First-principles data

With r2SCAN meta-GGA, we obtain for the orthorhombic molybdenum monoboride (1 1 1) surface a non-dissociative N2 adsorption energy with the r2SCAN functional of -0.67 eV.